Simulation summary

compound; space group; method; remark; ratio of bulk to shear moduli (K/G); longitudinal speed of sound [km/s]; speed of sound (transverse waves) [km/s]; vm [km/s]; T_Debye [K]; minimal lattice thermal conductivity (k_min) [W m-1 K-1]
Ti4AlGe6Si; I-4m2; r²SCAN; metallic, and in good metals electrons carry most of the heat; 1.33; 6.37; 3.90; 4.31; 512; 1.3
TiAl12; Im-3, cubic; r²SCAN; metallic, and in good metals electrons carry most of the heat; 3.16; 6.52; 3.08; 3.46; 402; 1.1
InAlAs2; R3m, rhombohedral; r²SCAN+rVV10; -; 1.92; 4.90; 2.72; 3.03; 307; 0.67
YPt4In6; I-42m; r²SCAN; metallic, and in good metals electrons carry most of the heat; 2.09; 4.12; 2.22; 2.48; 264; 0.61
Li2SrCeF8; I-4, tetragonal; r²SCAN; -; 2.74; 4.96; 2.46; 2.76; 349; 0.99
Gd2Fe17N3; R-3m, rhombohedral; r²SCAN; metallic, and in good metals electrons carry most of the heat; 1.76; 5.87; 3.34; 3.71; 475; 1.3
Mg2Co3P; R-3m, rhombohedral; r²SCAN; metallic, and in good metals electrons carry most of the heat; 1.59; 6.90; 4.03; 4.47; 573; 1.5
Pt2NiGa; I4/mmm; r²SCAN; metallic, and in good metals electrons carry most of the heat; 2.85; 4.52; 2.21; 2.49; 308; 0.87